First-principles data

Crystal; Symmetry; Method; Unit cell volume (36 atoms) [Å³]
NiCo2Si6; No. 63; PBEsol; 457.3